DFT results

When tetragonal Y$_{2}$Pt$_{4}$AgGa$_{3}$ (P$\bar{4}$m2, tetragonal) is calculated with r2SCAN, the hull distance is 73 meV per atom, the cohesive energy (E$_{coh}$) is 5.16 eV atom⁻¹, the D(E$_{F}$) is 0.42 per eV per atom, the bare electronic specific heat coefficient γ is 10.0 mJ/(mol K²), the ρ$_{calc}$ is 11.39 g cm⁻³ and the E$_{form}$ (SOC) is -0.904 eV atom⁻¹.
When orthorhombic Ba$_{4}$Ag$_{3}$Ga (Pmm2, orthorhombic) is calculated with r2SCAN, the hull distance is 34 meV per atom, the cohesive energy (E$_{coh}$) is 2.74 eV atom⁻¹, the D(E$_{F}$) is 0.65 per eV per atom, the bare electronic specific heat coefficient γ is 12.32 mJ/(mol K²) and the ρ$_{calc}$ is 5.41 g cm⁻³.
When orthorhombic RuPt$_{2}$ (Immm, orthorhombic) is calculated with r2SCAN, the hull distance is 46 meV per atom, the cohesive energy (E$_{coh}$) is 5.86 eV atom⁻¹, the D(E$_{F}$) is 1.24 per eV per atom, the bare electronic specific heat coefficient γ is 8.76 mJ/(mol K²), the ρ$_{calc}$ is 18.41 g cm⁻³ and the E$_{form}$ (SOC) is 0.022 eV atom⁻¹.
We ran r2SCAN on La5Co2In (Immm) and found that its hull distance is 136 meV per atom, its cohesive energy (E$_{coh}$) is 4.04 eV atom⁻¹, its D(E$_{F}$) is 1.02 per eV per atom, its bare electronic specific heat coefficient γ is 19.20 mJ/(mol K²) and its ρ$_{calc}$ is 6.80 g cm⁻³.
We ran r2SCAN on orthorhombic ScTiSi$_{2}$ (Amm2, orthorhombic) and found that its hull distance is 53 meV per atom, its cohesive energy (E$_{coh}$) is 5.29 eV atom⁻¹, its D(E$_{F}$) is 0.43 per eV per atom, its bare electronic specific heat coefficient γ is 4.08 mJ/(mol K²) and its ρ$_{calc}$ is 3.78 g cm⁻³.
We ran r2SCAN on tetragonal Li$_{4}$LaBi$_{2}$ (P4$_{2}$/mnm, tetragonal) and found that its hull distance is 30 meV per atom, its cohesive energy (E$_{coh}$) is 2.84 eV atom⁻¹, its D(E$_{F}$) is 0.30 per eV per atom, its bare electronic specific heat coefficient γ is 4.97 mJ/(mol K²), its ρ$_{calc}$ is 5.85 g cm⁻³ and its E$_{form}$ (SOC) is -0.711 eV atom⁻¹.
We ran r2SCAN on monoclinic Ba$_{3}$Au$_{4}$Ga$_{2}$ (C2/m, monoclinic) and found that its hull distance is 51 meV per atom, its cohesive energy (E$_{coh}$) is 3.54 eV atom⁻¹, its D(E$_{F}$) is 0.61 per eV per atom, its bare electronic specific heat coefficient γ is 12.87 mJ/(mol K²), its ρ$_{calc}$ is 8.72 g cm⁻³ and its E$_{form}$ (SOC) is -0.719 eV atom⁻¹.
When orthorhombic TiTaNbW (Cmm2, orthorhombic) is calculated with r2SCAN, the hull distance is 68 meV per atom, the cohesive energy (E$_{coh}$) is 6.75 eV atom⁻¹, the D(E$_{F}$) is 1.21 per eV per atom, the bare electronic specific heat coefficient γ is 11.44 mJ/(mol K²), the ρ$_{calc}$ is 12.24 g cm⁻³ and the E$_{form}$ (SOC) is 0.016 eV atom⁻¹.
We ran r2SCAN on orthorhombic Y$_{3}$Pt$_{3}$Si$_{2}$ (Pnma, orthorhombic) and found that its hull distance is 29 meV per atom, its cohesive energy (E$_{coh}$) is 6.12 eV atom⁻¹, its D(E$_{F}$) is 0.43 per eV per atom, its bare electronic specific heat coefficient γ is 8.08 mJ/(mol K²), its ρ$_{calc}$ is 9.53 g cm⁻³ and its E$_{form}$ (SOC) is -1.268 eV atom⁻¹.
When orthorhombic EuMgPd (Pnma, orthorhombic) is calculated with r2SCAN, the hull distance is 0.0 meV per atom, the cohesive energy (E$_{coh}$) is 3.26 eV atom⁻¹, the D(E$_{F}$) is 0.59 per eV per atom, the bare electronic specific heat coefficient γ is 4.17 mJ/(mol K²) and the ρ$_{calc}$ is 6.68 g cm⁻³.
When tetragonal CaYPt$_{4}$Si$_{4}$ (P4mm, tetragonal) is calculated with r2SCAN, the hull distance is 0.0 meV per atom, the cohesive energy (E$_{coh}$) is 5.85 eV atom⁻¹, the D(E$_{F}$) is 0.41 per eV per atom, the bare electronic specific heat coefficient γ is 9.8 mJ/(mol K²), the ρ$_{calc}$ is 9.82 g cm⁻³ and the E$_{form}$ (SOC) is -1.080 eV atom⁻¹.
When Pr3Os (Pnma) is calculated with r2SCAN (remark: 4f levels left out), the hull distance is 6 meV per atom, the D(E$_{F}$) is 0.93 per eV per atom, the bare electronic specific heat coefficient γ is 8.72 mJ/(mol K²), the ρ$_{calc}$ is 8.36 g cm⁻³ and the E$_{form}$ (SOC) is -0.097 eV atom⁻¹.
We ran r²SCAN+rVV10 on monoclinic Ta$_{2}$PtSe$_{7}$ (C2/m, monoclinic) and found that its hull distance is 4 meV per atom, its cohesive energy (E$_{coh}$) is 4.89 eV atom⁻¹, its D(E$_{F}$) is 0.10 per eV per atom, its bare electronic specific heat coefficient γ is 2.4 mJ/(mol K²), its ρ$_{calc}$ is 8.23 g cm⁻³ and its E$_{form}$ (SOC) is -0.712 eV atom⁻¹.
When CeRh3 (Pm-3m) is measured, the Sommerfeld coefficient is 14 mJ/(mol K²) (AuCu3 type). When cubic CeRh$_{3}$ (Pm$\bar{3}$m, cubic) is calculated with r2SCAN, the hull distance is 0.0 meV per atom, the cohesive energy (E$_{coh}$) is 5.73 eV atom⁻¹, the D(E$_{F}$) is 0.78 per eV per atom, the bare electronic specific heat coefficient γ is 7.36 mJ/(mol K²) and the ρ$_{calc}$ is 11.37 g cm⁻³.
We ran r²SCAN+rVV10 on monoclinic Pt$_{2}$Bi$_{3}$Sb (P2$_{1}$, monoclinic) and found that its hull distance is 13 meV per atom, its cohesive energy (E$_{coh}$) is 4.11 eV atom⁻¹, its D(E$_{F}$) is 0.23 per eV per atom, its bare electronic specific heat coefficient γ is 3.30 mJ/(mol K²), its ρ$_{calc}$ is 12.74 g cm⁻³ and its E$_{form}$ (SOC) is -0.264 eV atom⁻¹.
We ran r2SCAN on Sr2CaSn8 (C2/m) and found that its hull distance is 117 meV per atom, its cohesive energy (E$_{coh}$) is 3.25 eV atom⁻¹, its D(E$_{F}$) is 0.32 per eV per atom, its bare electronic specific heat coefficient γ is 8.2 mJ/(mol K²), its ρ$_{calc}$ is 5.64 g cm⁻³ and its E$_{form}$ (SOC) is -0.363 eV atom⁻¹.
We ran r²SCAN+rVV10 on AsTe5 (Cmmm) and found that its hull distance is 84 meV per atom, its cohesive energy (E$_{coh}$) is 2.52 eV atom⁻¹, its D(E$_{F}$) is 0.49 per eV per atom, its bare electronic specific heat coefficient γ is 6.96 mJ/(mol K²), its ρ$_{calc}$ is 6.55 g cm⁻³ and its E$_{form}$ (SOC) is 0.079 eV atom⁻¹.
We ran r2SCAN on tetragonal Ru$_{4}$ZnAl$_{5}$ (P4/mmm, tetragonal) and found that its hull distance is 72 meV per atom, its cohesive energy (E$_{coh}$) is 5.09 eV atom⁻¹, its D(E$_{F}$) is 0.58 per eV per atom, its bare electronic specific heat coefficient γ is 13.7 mJ/(mol K²) and its ρ$_{calc}$ is 7.43 g cm⁻³.
When orthorhombic RhPd$_{14}$Sn (Amm2, orthorhombic) is calculated with r2SCAN, the hull distance is 43 meV per atom, the cohesive energy (E$_{coh}$) is 4.23 eV atom⁻¹, the D(E$_{F}$) is 1.19 per eV per atom, the bare electronic specific heat coefficient γ is 44.8 mJ/(mol K²), the ρ$_{calc}$ is 11.71 g cm⁻³ and the E$_{form}$ (SOC) is -0.093 eV atom⁻¹.
We ran r2SCAN on orthorhombic CoRu$_{4}$Ir (Amm2, orthorhombic) and found that its hull distance is 87 meV per atom, its cohesive energy (E$_{coh}$) is 6.12 eV atom⁻¹, its D(E$_{F}$) is 0.85 per eV per atom, its bare electronic specific heat coefficient γ is 11.94 mJ/(mol K²), its ρ$_{calc}$ is 13.71 g cm⁻³ and its E$_{form}$ (SOC) is 0.045 eV atom⁻¹.
We ran r2SCAN on rhombohedral Ca$_{4}$Ag$_{2}$Ge (R$\bar{3}$m, rhombohedral) and found that its hull distance is 113 meV per atom, its cohesive energy (E$_{coh}$) is 2.94 eV atom⁻¹, its D(E$_{F}$) is 0.29 per eV per atom, its bare electronic specific heat coefficient γ is 4.76 mJ/(mol K²) and its ρ$_{calc}$ is 3.86 g cm⁻³.
When orthorhombic ordered MnCoGe$_{0.5}$Si$_{0.5}$ (Pmc2$_{1}$, orthorhombic) is calculated with r2SCAN, the hull distance is 37 meV per atom, the cohesive energy (E$_{coh}$) is 4.42 eV atom⁻¹, the D(E$_{F}$) is 0.15 per eV per atom, the bare electronic specific heat coefficient γ is 1.08 mJ/(mol K²) and the ρ$_{calc}$ is 7.28 g cm⁻³.
When monoclinic Ca$_{2}$CuAuSb$_{2}$ (Pm, monoclinic) is calculated with r2SCAN, the hull distance is 49 meV per atom, the cohesive energy (E$_{coh}$) is 3.57 eV atom⁻¹, the D(E$_{F}$) is 0.02 per eV per atom, the bare electronic specific heat coefficient γ is 0.30 mJ/(mol K²), the ρ$_{calc}$ is 6.62 g cm⁻³ and the E$_{form}$ (SOC) is -0.812 eV atom⁻¹.
When hexagonal Co$_{3}$Ge$_{2}$ (P$\bar{6}$m2, hexagonal) is calculated with r2SCAN, the hull distance is 104 meV per atom, the cohesive energy (E$_{coh}$) is 4.37 eV atom⁻¹, the D(E$_{F}$) is 0.89 per eV per atom, the bare electronic specific heat coefficient γ is 10.50 mJ/(mol K²) and the ρ$_{calc}$ is 8.34 g cm⁻³.
When Ni2GeS3 (Cc) is calculated with r2SCAN, the hull distance is 106 meV per atom, the cohesive energy (E$_{coh}$) is 4.02 eV atom⁻¹, the D(E$_{F}$) is 0.62 per eV per atom, the bare electronic specific heat coefficient γ is 8.70 mJ/(mol K²) and the ρ$_{calc}$ is 4.64 g cm⁻³.
When tetragonal Ba$_{2}$CuAu$_{3}$Sb$_{4}$ (P$\bar{4}$m2, tetragonal) is calculated with r²SCAN+rVV10, the hull distance is 28 meV per atom, the cohesive energy (E$_{coh}$) is 3.75 eV atom⁻¹, the D(E$_{F}$) is 0.33 per eV per atom, the bare electronic specific heat coefficient γ is 7.8 mJ/(mol K²), the ρ$_{calc}$ is 9.14 g cm⁻³ and the E$_{form}$ (SOC) is -0.629 eV atom⁻¹.
We ran r2SCAN on CoFeS4 (P2/m) and found that its hull distance is 18 meV per atom, its cohesive energy (E$_{coh}$) is 4.01 eV atom⁻¹, its D(E$_{F}$) is 0.19 per eV per atom, its bare electronic specific heat coefficient γ is 2.70 mJ/(mol K²) and its ρ$_{calc}$ is 4.83 g cm⁻³.
When La2SI2 (R-3m) is calculated with r²SCAN+rVV10, the hull distance is 0.0 meV per atom, the cohesive energy (E$_{coh}$) is 4.91 eV atom⁻¹, the D(E$_{F}$) is 0.28 per eV per atom, the bare electronic specific heat coefficient γ is 3.30 mJ/(mol K²), the ρ$_{calc}$ is 5.50 g cm⁻³ and the E$_{form}$ (SOC) is -2.012 eV atom⁻¹.
We ran r2SCAN on Sc5Pd2Al4 (Pbam) and found that its hull distance is 3 meV per atom, its cohesive energy (E$_{coh}$) is 4.57 eV atom⁻¹, its D(E$_{F}$) is 0.60 per eV per atom, its bare electronic specific heat coefficient γ is 15.5 mJ/(mol K²) and its ρ$_{calc}$ is 4.37 g cm⁻³.
When SrBiRhO6 (P-31c) is calculated with r2SCAN, the hull distance is 79 meV per atom, the cohesive energy (E$_{coh}$) is 4.34 eV atom⁻¹, the D(E$_{F}$) is 0.28 per eV per atom, the bare electronic specific heat coefficient γ is 5.85 mJ/(mol K²), the ρ$_{calc}$ is 6.13 g cm⁻³ and the E$_{form}$ (SOC) is -1.337 eV atom⁻¹.
When hexagonal Hf$_{6}$RuAl$_{2}$ (P$\bar{6}$2m, hexagonal) is calculated with r2SCAN, the hull distance is 43 meV per atom, the cohesive energy (E$_{coh}$) is 6.12 eV atom⁻¹, the D(E$_{F}$) is 0.92 per eV per atom, the bare electronic specific heat coefficient γ is 19.53 mJ/(mol K²), the ρ$_{calc}$ is 11.39 g cm⁻³ and the E$_{form}$ (SOC) is -0.385 eV atom⁻¹.
When rhombohedral Sr$_{2}$Au$_{15}$Sn$_{2}$ (R$\bar{3}$m, rhombohedral) is calculated with r2SCAN, the hull distance is 25 meV per atom, the cohesive energy (E$_{coh}$) is 3.54 eV atom⁻¹, the D(E$_{F}$) is 0.29 per eV per atom, the bare electronic specific heat coefficient γ is 13.1 mJ/(mol K²), the ρ$_{calc}$ is 14.29 g cm⁻³ and the E$_{form}$ (SOC) is -0.309 eV atom⁻¹.